Ag3Cu2 (space group P4mm) | PET-MAD-S 1.6 (machine-learned potential) | mean atomic volume 15.0 Å³/atom
alpha-stannous fluoride | DFT-r2SCAN | specific heat cv at 298 K 0.436 kJ/(kg K)
monoclinic Zr3PTe3 (space group P21/m, monoclinic) | DFT-HSE06 | calculated Eg 0.00 eV
hexagonal YSrSi4N7 (space group P63mc, hexagonal) | r²SCAN shifted to the HSE06 gap | photon energy at which the direct absorption coefficient reaches 1 μm⁻¹ 4.72 eV | calculated E_onset − Eg 0.56 eV | photon energy at which the direct absorption coefficient reaches 10 μm⁻¹ 5.31 eV | direct absorption coefficient at 589 nm 0.00 per μm | ideal PCE at 0.5 μm absorber thickness (direct transitions only) 0.0 %